{"compound": "MnAl2Si", "space_group": "P63/mmc", "method": "r²SCAN", "remark": "The state that began with all its spins parallel has lost its moments, and lies 12 meV per spin above this order in r2SCAN, which is far less than parallel spins do in the model. So its spins don't follow the model, and none of these values can be relied on", "average spin moment per Mn atom including induced moments [Bohr magnetons]": 0.62}
{"compound": "low-temperature NaTiSi2O6 pyroxene", "method": "r²SCAN+U", "average spin moment per Ti atom including induced moments [Bohr magnetons]": 1}
{"compound": "lanthanum ferrite (LaFeO3)", "space_group": "Imma, #74", "method": "r²SCAN", "average spin moment per Fe atom including induced moments [Bohr magnetons]": 4.7}
{"compound": "lithium osmium oxide Li3OsO4", "space_group": "P2/c, #13", "method": "r²SCAN", "average spin moment per Os atom including induced moments [Bohr magnetons]": 2.83}
{"compound": "cesium iron sulfide CsFe2S3", "space_group": "Cmcm, #63", "method": "r²SCAN", "average spin moment per Fe atom including induced moments [Bohr magnetons]": 3.71}
{"compound": "potassium manganese telluride K2MnTe2", "space_group": "Ibam, #72", "method": "r²SCAN", "average spin moment per Mn atom including induced moments [Bohr magnetons]": 4.87}
{"compound": "ScTiZn2 intermetallic", "space_group": "P4/mmm, #123", "method": "r²SCAN", "average spin moment per Ti atom including induced moments [Bohr magnetons]": 1.08}
{"compound": "Sc2Mg3Zn2 intermetallic", "space_group": "Cmmm, #65", "method": "r²SCAN", "average spin moment per Sc atom including induced moments [Bohr magnetons]": 0.53}
{"compound": "InMoO4", "space_group": "Cmmm", "method": "r²SCAN+U", "average spin moment per Mo atom including induced moments [Bohr magnetons]": 1}
{"compound": "Li4MnSbO6", "space_group": "C2, #5", "method": "r²SCAN+U", "average spin moment per Mn atom including induced moments [Bohr magnetons]": 4}
{"compound": "rubidium magnesium mercury fluoride Rb2MgHg3F12", "space_group": "R-3m, #166", "method": "r²SCAN", "average spin moment per Hg atom including induced moments [Bohr magnetons]": 0.46}
{"compound": "Pr3ReO7", "space_group": "Cmcm", "method": "r²SCAN", "average spin moment per Re atom including induced moments [Bohr magnetons]": 1.75}